DFT results

DFT (PBEsol) gives Sc2V2As3PO16 (Cm) a volume of the unit cell (48 atoms) of 569.4 Å³. r2SCAN meta-GGA predicts that PbRuO3 (Imma) has a volume of the unit cell (Z = 4) of 247.5 Å³ and a volume per atom of 12.37 Å³. SCAN+rVV10 gives BaInSiF (P4/nmm) a volume of the unit cell of 186.5 Å³ and a number of atoms in the cell of 8. r2SCAN+U predicts that paramontroseite VO2 has a volume of the unit cell of 128.9 Å³ and a number of atoms in the cell of 12. r2SCAN+rVV10 predicts that KMn4P3 (P4/mmm) has a volume of the unit cell (Z = 1) of 155.1 Å³. DFT (PBE) gives Y2ScAsN4 (Pmm2) a volume of the unit cell (Z = 1) of 124.9 Å³. MACE-MPA-0 (machine-learned potential) predicts that LuAlO3 (R3c) has a volume of the unit cell (hexagonal axes) of 307.3 Å³, a number of formula units Z of 6 and a volume per atom of 10.24 Å³. r2SCAN meta-GGA gives MnNiPdAl (I-4m2) a volume of the unit cell (8 atoms) of 106.6 Å³ and a volume per atom of 13.33 Å³. r2SCAN+rVV10 gives YNi3Be2 (P6/mmm) a volume of the unit cell of 220.1 Å³ and a number of atoms in the cell of 18. rev-vdW-DF2 gives TiSnSSe3 (Cm) a volume of the unit cell of 286.6 Å³, a number of atoms in the cell of 12 and a volume per atom of 23.89 Å³. r2SCAN meta-GGA gives Li2SrGe (Pmmn) a volume of the unit cell of 184.2 Å³ and a number of formula units Z of 2. r2SCAN+rVV10 gives BiInTeO6 (P312) a volume of the unit cell of 123.1 Å³ and a number of atoms in the cell of 9.